Ca3Ga2P4 (space group C2/c, monoclinic), Eu_{Ca} defect, site 4e at 0 0.1 0.25; r2SCAN with HSE06 band edges; zero-phonon line (ZPL) for electron capture at q = +1 1.51 eV; reorganisation energy λ for electron capture by a centre of charge +1 0.14 eV; PL peak position for radiative electron capture by the +1 charge state 1.38 eV; FWHM at 300 K of the luminescence from electron capture by a centre of charge +1 0.20 eV
Sr2NdTaO6 (space group P21/c), Sr on Nd's site; r2SCAN with HSE06 band edges; zero-phonon line (ZPL) for electron capture at q = 0 4.20 eV; reorganisation energy λ for electron capture by a centre of charge 0 1.38 eV; mean phonon energy Eph for capture of an electron by the 0 charge state 49 meV; lower bound on the electron–phonon coupling strength (Huang–Rhys S) for electron capture at defect charge 0 28.2; classical ΔEb for nonradiative electron capture at charge 0 1.44 eV; PL peak position for radiative electron capture by the 0 charge state 2.82 eV
TlCd(NO2)3 (space group R3, rhombohedral), Tb_{Cd} defect; r2SCAN with HSE06 band edges (remark: further charges may be stable); no-phonon line energy for hole trapping by the defect in charge state 0 2.46 eV; mean phonon energy ħω for hole capture at q = 0 86 meV; spectral width of the emission at T = 300 K (h⁺ capture, initial q = 0) 0.84 eV
orthorhombic diantimony triselenide (space group Pnma, orthorhombic), Sb_{i} defect; r2SCAN+rVV10 with HSE06 band edges; zero-phonon line (ZPL) for electron capture at q = +3 0.73 eV
CuAu-ordered InAlAs2, As_{Al} defect; r2SCAN+rVV10 with HSE06 band edges; zero-phonon line (ZPL) for electron capture at q = +1 0.85 eV; reorganisation energy λ for electron capture by a centre of charge +1 0.17 eV; mean phonon energy Eph for capture of an electron by the +1 charge state 27 meV; lower bound on the electron–phonon coupling strength (Huang–Rhys S) for electron capture at defect charge +1 6.3; classical ΔEb for nonradiative electron capture at charge +1 0.69 eV; PL peak position for radiative electron capture by the +1 charge state 0.68 eV
SnB2O3F2 (space group P31m, trigonal), O_{i} defect; r2SCAN+rVV10 with HSE06 band edges (remark: further charges may be stable); no-phonon line energy for hole trapping by the defect in charge state -1 3.01 eV; structural relaxation energy after a defect of charge -1 captures a hole 1.91 eV; mean phonon energy ħω for hole capture at q = -1 53 meV; lower bound on the HR factor for hole capture at charge -1 36.0; crossing-point barrier for nonradiative multiphonon hole capture by the center in charge state -1 0.16 eV; PL band maximum ħω_max for radiative capture of a VBM hole in charge state -1 1.10 eV
Rb2MoO2F4 (space group Ama2, orthorhombic), F_{i} defect; r2SCAN with HSE06 band edges; no-phonon line energy for hole trapping by the defect in charge state -1 2.78 eV; structural relaxation energy after a defect of charge -1 captures a hole 1.72 eV; mean phonon energy ħω for hole capture at q = -1 32 meV; lower bound on the HR factor for hole capture at charge -1 53.7; crossing-point barrier for nonradiative multiphonon hole capture by the center in charge state -1 0.16 eV; PL band maximum ħω_max for radiative capture of a VBM hole in charge state -1 1.06 eV
2H-tungsten(IV) sulfide, Ru_{W} defect; r2SCAN+rVV10 with HSE06 band edges; zero-phonon line (ZPL) for electron capture at q = +1 1.09 eV; reorganisation energy λ for electron capture by a centre of charge +1 0.16 eV; mean phonon energy Eph for capture of an electron by the +1 charge state 21 meV; lower bound on the electron–phonon coupling strength (Huang–Rhys S) for electron capture at defect charge +1 7.8; classical ΔEb for nonradiative electron capture at charge +1 1.31 eV; PL peak position for radiative electron capture by the +1 charge state 0.93 eV
ScAl7N8 (space group Cm, monoclinic), C_{N} defect, site 4b at 0.03 0.26 0.18; r2SCAN with HSE06 band edges (remark: further charges may be stable); zero-phonon line (ZPL) for electron capture at q = 0 2.72 eV; reorganisation energy λ for electron capture by a centre of charge 0 0.72 eV; mean phonon energy Eph for capture of an electron by the 0 charge state 69 meV; lower bound on the electron–phonon coupling strength (Huang–Rhys S) for electron capture at defect charge 0 10.4; classical ΔEb for nonradiative electron capture at charge 0 1.41 eV; PL peak position for radiative electron capture by the 0 charge state 2.01 eV
Y3CuGeSe7 (space group P63), Sb on Ge's site; r2SCAN with HSE06 band edges; no-phonon line energy for hole trapping by the defect in charge state 0 1.16 eV; structural relaxation energy after a defect of charge 0 captures a hole 0.30 eV; mean phonon energy ħω for hole capture at q = 0 19 meV; lower bound on the HR factor for hole capture at charge 0 15.9; crossing-point barrier for nonradiative multiphonon hole capture by the center in charge state 0 0.62 eV; PL band maximum ħω_max for radiative capture of a VBM hole in charge state 0 0.86 eV
rutile titanium(IV) oxide (space group P4_2/mnm, tetragonal), V_{O} defect; r2SCAN with HSE06 band edges (remark: further charges may be stable); no-phonon line energy for hole trapping by the defect in charge state +1 3.16 eV; structural relaxation energy after a defect of charge +1 captures a hole 0.65 eV; mean phonon energy ħω for hole capture at q = +1 81 meV; lower bound on the HR factor for hole capture at charge +1 8.0; crossing-point barrier for nonradiative multiphonon hole capture by the center in charge state +1 2.44 eV; PL band maximum ħω_max for radiative capture of a VBM hole in charge state +1 2.52 eV
high-temperature clinoenstatite (magnesium metasilicate) (space group C2/c, monoclinic), V_{Mg} defect, site 4e at 0 0.74 0.25; r2SCAN with HSE06 band edges; zero-phonon line (ZPL) for electron capture at q = -1 3.77 eV; reorganisation energy λ for electron capture by a centre of charge -1 1.50 eV; mean phonon energy Eph for capture of an electron by the -1 charge state 82 meV; lower bound on the electron–phonon coupling strength (Huang–Rhys S) for electron capture at defect charge -1 18.3; classical ΔEb for nonradiative electron capture at charge -1 0.85 eV; PL peak position for radiative electron capture by the -1 charge state 2.26 eV
chalcopyrite cadmium silicon diarsenide, Cd_{As} defect; r2SCAN with HSE06 band edges; no-phonon line energy for hole trapping by the defect in charge state 0 0.91 eV; structural relaxation energy after a defect of charge 0 captures a hole 0.21 eV; mean phonon energy ħω for hole capture at q = 0 24 meV; lower bound on the HR factor for hole capture at charge 0 9.0; crossing-point barrier for nonradiative multiphonon hole capture by the center in charge state 0 0.58 eV; PL band maximum ħω_max for radiative capture of a VBM hole in charge state 0 0.70 eV
bismuth vanadium tetraoxide (space group Pbcn, orthorhombic), N_{O} defect, site 8d at 0.15 0.31 0.04; r2SCAN with HSE06 band edges; zero-phonon line (ZPL) for electron capture at q = 0 2.63 eV; reorganisation energy λ for electron capture by a centre of charge 0 1.13 eV; mean phonon energy Eph for capture of an electron by the 0 charge state 63 meV; lower bound on the electron–phonon coupling strength (Huang–Rhys S) for electron capture at defect charge 0 17.9; classical ΔEb for nonradiative electron capture at charge 0 0.50 eV; PL peak position for radiative electron capture by the 0 charge state 1.51 eV
La2MoO6 (space group I41/acd), interstitial O; r2SCAN with HSE06 band edges; zero-phonon line (ZPL) for electron capture at q = +1 3.04 eV; reorganisation energy λ for electron capture by a centre of charge +1 1.33 eV; PL peak position for radiative electron capture by the +1 charge state 1.71 eV; FWHM at 300 K of the luminescence from electron capture by a centre of charge +1 0.71 eV
potassium beryllium phosphate (space group Pna2_1, orthorhombic), Cl_{O} defect, site 4a at 0.25 0.04 0.23; r2SCAN with HSE06 band edges (remark: further charges may be stable); no-phonon line energy for hole trapping by the defect in charge state -1 4.49 eV; structural relaxation energy after a defect of charge -1 captures a hole 1.88 eV; mean phonon energy ħω for hole capture at q = -1 74 meV; lower bound on the HR factor for hole capture at charge -1 25.2; crossing-point barrier for nonradiative multiphonon hole capture by the center in charge state -1 0.91 eV; PL band maximum ħω_max for radiative capture of a VBM hole in charge state -1 2.61 eV
wollastonite-2M (monocalcium silicate), N_{O} defect, site 4e at 0.27 0.12 0.39; r2SCAN with HSE06 band edges; zero-phonon line (ZPL) for electron capture at q = 0 3.82 eV; reorganisation energy λ for electron capture by a centre of charge 0 1.49 eV; mean phonon energy Eph for capture of an electron by the 0 charge state 81 meV; lower bound on the electron–phonon coupling strength (Huang–Rhys S) for electron capture at defect charge 0 18.4; PL peak position for radiative electron capture by the 0 charge state 2.33 eV
Ge4SeS3 (space group P-1, triclinic), N_{Se} defect; HSE06 hybrid DFT (remark: further charges may be stable); zero-phonon line (ZPL) for electron capture at q = 0 1.43 eV; reorganisation energy λ for electron capture by a centre of charge 0 0.32 eV; mean phonon energy Eph for capture of an electron by the 0 charge state 44 meV; lower bound on the electron–phonon coupling strength (Huang–Rhys S) for electron capture at defect charge 0 7.3; classical ΔEb for nonradiative electron capture at charge 0 0.96 eV; PL peak position for radiative electron capture by the 0 charge state 1.11 eV
cubic diamond (carbon), Na_{C} defect; r2SCAN with HSE06 band edges; no-phonon line energy for hole trapping by the defect in charge state -1 3.40 eV; structural relaxation energy after a defect of charge -1 captures a hole 0.13 eV; mean phonon energy ħω for hole capture at q = -1 112 meV; lower bound on the HR factor for hole capture at charge -1 1.2; crossing-point barrier for nonradiative multiphonon hole capture by the center in charge state -1 19.87 eV; PL band maximum ħω_max for radiative capture of a VBM hole in charge state -1 3.27 eV
silver fluorosulfonate (space group P2_1, monoclinic), F_{i} defect; r2SCAN with HSE06 band edges (remark: further charges may be stable); zero-phonon line (ZPL) for electron capture at q = 0 2.25 eV; reorganisation energy λ for electron capture by a centre of charge 0 1.33 eV; mean phonon energy Eph for capture of an electron by the 0 charge state 57 meV; classical ΔEb for nonradiative electron capture at charge 0 0.16 eV; PL peak position for radiative electron capture by the 0 charge state 0.92 eV; FWHM at 300 K of the luminescence from electron capture by a centre of charge 0 0.72 eV
alpha-zinc metaphosphate, V_{Zn} defect; r2SCAN with HSE06 band edges; zero-phonon line (ZPL) for electron capture at q = -1 4.51 eV; reorganisation energy λ for electron capture by a centre of charge -1 1.52 eV; mean phonon energy Eph for capture of an electron by the -1 charge state 106 meV; lower bound on the electron–phonon coupling strength (Huang–Rhys S) for electron capture at defect charge -1 14.4; classical ΔEb for nonradiative electron capture at charge -1 1.46 eV; PL peak position for radiative electron capture by the -1 charge state 2.98 eV
monoclinic ZrAc2Cs2Se6 (space group C2/m), Tm atom occupying an Ac lattice site; r2SCAN+rVV10 with HSE06 band edges; zero-phonon line (ZPL) for electron capture at q = +1 2.17 eV; reorganisation energy λ for electron capture by a centre of charge +1 0.94 eV; mean phonon energy Eph for capture of an electron by the +1 charge state 18 meV; lower bound on the electron–phonon coupling strength (Huang–Rhys S) for electron capture at defect charge +1 53.0; classical ΔEb for nonradiative electron capture at charge +1 0.40 eV; PL peak position for radiative electron capture by the +1 charge state 1.23 eV
divanadium pentoxide (space group Cc, monoclinic), Vac_{V} defect, site 4a at 0 0.13 0; r2SCAN with HSE06 band edges; zero-phonon line (ZPL) for electron capture at q = +3 1.56 eV; reorganisation energy λ for electron capture by a centre of charge +3 0.83 eV; classical ΔEb for nonradiative electron capture at charge +3 0.16 eV; PL peak position for radiative electron capture by the +3 charge state 0.74 eV
NdCuS2 (space group P21/c), interstitial Nd; r2SCAN with HSE06 band edges (remark: further charges may be stable); no-phonon line energy for hole trapping by the defect in charge state +2 1.47 eV; structural relaxation energy after a defect of charge +2 captures a hole 0.18 eV; mean phonon energy ħω for hole capture at q = +2 24 meV; lower bound on the HR factor for hole capture at charge +2 7.6; crossing-point barrier for nonradiative multiphonon hole capture by the center in charge state +2 2.25 eV; PL band maximum ħω_max for radiative capture of a VBM hole in charge state +2 1.29 eV